Nb3Co8Al in R3m
functional: r²SCAN
unit cell volume (hexagonal axes, Z = 3): 459.4 Å³

monoclinic CaMg3Cl8 in C2/m, #12
functional: PBE+D3(BJ)
unit cell volume (24 atoms): 565.0 Å³
volume per atom: 23.54 Å³

Ag2C2N2SeS in Pm
functional: GGA-PBEsol
unit cell volume: 184.3 Å³
number of formula units Z: 1
volume per atom: 23.03 Å³

orthorhombic Li2SiO3 in Cmc2_1, #36
functional: r2SCANh
unit cell volume (24 atoms): 232.3 Å³
volume per atom: 9.680 Å³

Sc2MgNbC in P4/mmm
functional: r²SCAN
unit cell volume (Z = 1): 90.70 Å³
volume per atom: 18.14 Å³

hexagonal Dy2LaCo13Si2 in P6/mmm, #191
functional: GGA-PBE
unit cell volume (Z = 1): 252.9 Å³

Cu2SrSe2 in P-3m1
functional: WC
unit cell volume: 101.5 Å³
number of formula units Z: 1

orthorhombic Ge2Si5 in Imma, #74
functional: GGA-PBE
unit cell volume: 596.2 Å³
number of formula units Z: 4

Mg6S5Se in C222
functional: PET-OMat-S (machine-learned potential)
unit cell volume: 568.9 Å³
number of formula units Z: 2

trigonal In2GaSe4 in P3m1, #156
functional: r2SCAN+D3(BJ)
unit cell volume: 190.7 Å³
number of atoms in the cell: 7

hexagonal Sc6VTe2 in P-62m, #189
functional: MACE-MPA-0 (machine-learned potential)
unit cell volume: 202.1 Å³
number of atoms in the cell: 9

tetragonal Ta4C in I4_1/amd, #141
functional: SOGGA
unit cell volume (Z = 4): 306.0 Å³
volume per atom: 15.30 Å³